Simulation summary

Within BSE on r²SCAN, AuCN [#183] is found to have a X-ray linear dichroism (XLD) at the carbon K edge of 14.50 Mb and a BSE core-exciton binding energy of the first C K-edge peak of 1.0 eV.